{"formula": "tetragonal Nb₂Fe₅AlB₂", "sg": "#127", "xc": "r²SCAN", "ΔH_f [eV per atom]": -0.2}
{"formula": "MoCu", "sg": "Pmma", "xc": "SevenNet-0 (machine-learned potential)", "ΔH_f [eV per atom]": 0.2}
{"formula": "cubic TaInF₆", "sg": "#225", "xc": "r2SCAN+SOC", "ΔH_f [eV per atom]": -3.1}
{"formula": "RhBe2B", "sg": "Pnma", "xc": "r²SCAN", "ΔH_f [eV per atom]": -0.4}